First-principles data

non-crystalline O₆₀Sr₂₀Ti₂₀, Hᵢ center by HSE (remark: this method missed its lab check; a learned potential made the glass; only 3 of 6 sites gave a value) → standard deviation of the vertical 0 → +1 trap level above the valence band edge, taken over sites 0.25 eV